1. Pr2SiO4(CN2) in P-1: r2SCAN+rVV10 unit cell volume (20 atoms) 268.0 Å³